Calculated properties

C22H36N6NiO2S4 (P-1, triclinic) by r2SCAN+rVV10 -> calculated lowest direct bandgap 1.38 eV